InCuNiHf (space group F-43m, #216) by r²SCAN → N(EF) including spin-orbit coupling 0.38 per eV per atom
Pu2Rb2F7 (space group Cmmm, #65) by r²SCAN → N(EF) including spin-orbit coupling 0.67 per eV per atom
TiTa2P (space group Cmcm) by r²SCAN → N(EF) including spin-orbit coupling 0.49 per eV per atom, spin-orbit-corrected cohesive energy E_coh 6.50 eV/atom
Sn2InBa3O9 (space group P-3m1, #164) by r²SCAN → N(EF) including spin-orbit coupling 0.44 per eV per atom
AuCu2Ca6 (space group Immm, #71) by r²SCAN → N(EF) including spin-orbit coupling 0.80 per eV per atom
9R polytype of barium iridate (space group R-3m, #166) by r²SCAN → N(EF) including spin-orbit coupling 0.47 per eV per atom
PtNi5 (space group C2/m, #12) by r²SCAN → N(EF) including spin-orbit coupling 0.92 per eV per atom, spin-orbit-corrected cohesive energy E_coh 4.71 eV/atom
ordered Hf0.75Ti0.25Al2 (space group R3m, #160) by r²SCAN → N(EF) including spin-orbit coupling 0.24 per eV per atom, spin-orbit-corrected cohesive energy E_coh 4.76 eV/atom
CrCu2Cs2Te4 (space group C2/m, #12) by r2SCAN+rVV10 → N(EF) including spin-orbit coupling 0.31 per eV per atom
Hf6SnBi (space group Pm-3) by r²SCAN → N(EF) including spin-orbit coupling 1.21 per eV per atom
Ti2CBi (space group P6_3/mmc, #194) by r²SCAN → N(EF) including spin-orbit coupling 0.74 per eV per atom
PaAl4Cu3O12 (space group Im-3, #204) by r²SCAN → N(EF) including spin-orbit coupling 0.64 per eV per atom